[r²SCAN] TiZr8 (space group P6/mmm): volume of the unit cell (9 atoms) = 201.3 Å³, volume per atom = 22.37 Å³
[r²SCAN] L12-ordered NiPd3 (remark: doubtful): unit cell volume (4 atoms) = 56.06 Å³
[r²SCAN] LaY2Co (space group Cmcm): volume of the unit cell = 444.3 Å³, number of atoms in the cell = 16
[AM05] 10H-silicon carbide (space group P3m1): unit cell volume = 206.4 Å³, number of formula units Z = 10, volume per atom = 10.32 Å³
[PET-MAD-S 1.6 (machine-learned potential)] LiRhTe2 (space group R-3m): unit-cell volume (hexagonal axes, 12 atoms) = 271.5 Å³, volume per atom = 22.62 Å³
[rev-vdW-DF2] In4SbBi3 (space group P-43m): cell volume (8 atoms) = 307.4 Å³
[PBEsol] lithium carbodiimide (space group I4/mmm): unit cell volume = 116.5 Å³, number of formula units Z = 2, volume per atom = 11.65 Å³
[LDA] Mo2CuRh (space group P4/mmm): cell volume V = 54.28 Å³, number of formula units Z = 1
[r²SCAN] cubic perovskite SrNbO3 (space group Pm-3m): volume of the unit cell (Z = 1) = 65.87 Å³, volume per atom = 13.17 Å³
[r²SCAN] BaSrScAlPo5 (space group Cmc21): cell volume V = 1310 Å³, number of formula units Z = 4
[r²SCAN] strontium peroxide (space group I41/acd): unit cell volume = 684.0 Å³, number of atoms in the cell = 48
[AM05] MgY2Li (space group P4mm): conventional cell volume (Z = 1) = 104.6 Å³